LAK gives Al2CuLa [F-43m, no. 216] a cell volume V of 329.2 Å³, a number of formula units Z of 4 and a volume per atom of 20.58 Å³.
r²SCAN gives Ta12Sn3As [Pmmm] a cell volume V (Z = 1) of 290.1 Å³.
PBEsol predicts that GeHfTe [P4/nmm, no. 129] has a cell volume V (Z = 2) of 124.4 Å³.
optB88-vdW predicts that CaMg5SnGeO2 [Amm2] has a cell volume V (Z = 2) of 342.6 Å³ and a volume per atom of 17.13 Å³.
r²SCAN predicts that RuY2 [Pnnm, no. 58] has a cell volume V (6 atoms) of 165.4 Å³.
LDA predicts that alpha-Ga4GeO8 [C2/m] has a cell volume V of 278.7 Å³ and a number of formula units Z of 2.
PBEsol predicts that S2SeTeZn4 [Pm, no. 6] has a cell volume V of 176.9 Å³, a number of formula units Z of 1 and a volume per atom of 22.12 Å³.
r²SCAN predicts that Sc4ON [Imma] has a cell volume V (24 atoms) of 375.6 Å³.
r²SCAN gives InGa5SbAs5 [P3m1] a cell volume V of 296.3 Å³ and a number of formula units Z of 1.
r²SCAN gives AlInTe2 [I222, no. 23] a cell volume V of 499.5 Å³ and a number of formula units Z of 4.
r2SCAN+U predicts that Cl6RbU [R-3m, no. 166] has a cell volume V (hexagonal axes) of 774.5 Å³ and a number of formula units Z of 3.
r²SCAN gives MgPt5Te [P4/mmm, no. 123] a cell volume V of 119.4 Å³ and a number of atoms in the cell of 7.